Simulation summary

Crystal, Space group, System, Theory, Result
Sn4(C2O4)(PO4)2, P21/c, "Sn 3d core level, reference: white tin, in space group 141", r²SCAN, core-level binding energy referenced to the VBM 485.64 eV; BE shift 0.74 eV; initial-state core-level shift -1.36 eV; screening correction to the initial-state core-level shift 2.10 eV
cubic zirconium pyrovanadate, No. 205, "zirconium 3d core state, reference: zirconium, in space group 194", r²SCAN, core-level binding energy referenced to the VBM 179.55 eV; BE shift 0.75 eV; initial-state core-level shift -1.49 eV; screening correction to the initial-state core-level shift 2.24 eV
gallium aluminum nitride (GaAl3N4), No. 8, "aluminum 2p core state, reference: aluminium, in space group 225", r²SCAN, core-level binding energy referenced to the VBM 71.50 eV; BE shift -1.20 eV; initial-state core-level shift -3.03 eV; screening correction to the initial-state core-level shift 1.83 eV
grattarolaite (Fe3O3(PO4)), -, iron 2p3/2 core state, r2SCAN+U, core-level binding energy referenced to the VBM 711.05 eV